{"formula": "SrVSi2O7", "sg": "Cmcm, #63", "xc": "r²SCAN+U", "energy above the hull (EAH) [meV atom⁻¹]": 0.0, "ρ [g/cm^3]": 3.74, "lab value": "density 3.8 g/cm³ (haradaite)"}
{"formula": "Mg3CrN4", "sg": "Pmn21", "xc": "DFT (r2SCAN)", "energy above the hull (EAH) [meV atom⁻¹]": 0.0, "atomisation energy per atom [eV atom⁻¹]": 4.35, "ρ [g/cm^3]": 3.14}
{"formula": "CdAsO2F", "sg": "P2_1/m, #11", "xc": "DFT (r2SCAN)", "energy above the hull (EAH) [meV atom⁻¹]": 57, "atomisation energy per atom [eV atom⁻¹]": 3.71, "ρ [g/cm^3]": 5.40}
{"formula": "Rb2PtSb2", "sg": "Cmcm", "xc": "r²SCAN+rVV10", "energy above the hull (EAH) [meV atom⁻¹]": 0.0, "atomisation energy per atom [eV atom⁻¹]": 3.23, "ρ [g/cm^3]": 5.80, "formation enthalpy with spin-orbit coupling [eV atom⁻¹]": -0.537}
{"formula": "Sn(SCN)F", "sg": "Pnma, #62", "xc": "r²SCAN+rVV10", "energy above the hull (EAH) [meV atom⁻¹]": 247, "atomisation energy per atom [eV atom⁻¹]": 4.64, "ρ [g/cm^3]": 3.35, "formation enthalpy with spin-orbit coupling [eV atom⁻¹]": -0.646}
{"formula": "V2O2(CN2)", "sg": "P-3m1, #164", "xc": "DFT (r2SCAN)", "energy above the hull (EAH) [meV atom⁻¹]": 124, "atomisation energy per atom [eV atom⁻¹]": 6.01, "ρ [g/cm^3]": 4.07}
{"formula": "BaCuTaS4", "sg": "P2_1/m, #11", "xc": "r²SCAN+rVV10", "energy above the hull (EAH) [meV atom⁻¹]": 68, "atomisation energy per atom [eV atom⁻¹]": 5.19, "ρ [g/cm^3]": 4.95, "formation enthalpy with spin-orbit coupling [eV atom⁻¹]": -1.330}
{"formula": "La8InAl7O24", "sg": "Pm-3m", "xc": "DFT (r2SCAN)", "energy above the hull (EAH) [meV atom⁻¹]": 47, "atomisation energy per atom [eV atom⁻¹]": 6.65, "ρ [g/cm^3]": 6.64}
{"formula": "Zn3In2Se6", "sg": "R3, #146", "xc": "r²SCAN+rVV10", "energy above the hull (EAH) [meV atom⁻¹]": 19, "atomisation energy per atom [eV atom⁻¹]": 3.17, "ρ [g/cm^3]": 5.39}
{"formula": "EuAt2", "sg": "P-3m1, #164", "xc": "r²SCAN+rVV10", "energy above the hull (EAH) [meV atom⁻¹]": 0.0, "ρ [g/cm^3]": 6.85, "formation enthalpy with spin-orbit coupling [eV atom⁻¹]": -1.438}
{"formula": "Rb2SiOS2", "sg": "C2/m, #12", "xc": "r²SCAN+rVV10", "energy above the hull (EAH) [meV atom⁻¹]": 50, "atomisation energy per atom [eV atom⁻¹]": 4.34, "ρ [g/cm^3]": 2.92}
{"formula": "LaCrO4Cl", "sg": "C2/m", "xc": "DFT (r2SCAN)", "energy above the hull (EAH) [meV atom⁻¹]": 0.0, "atomisation energy per atom [eV atom⁻¹]": 5.44, "ρ [g/cm^3]": 3.79}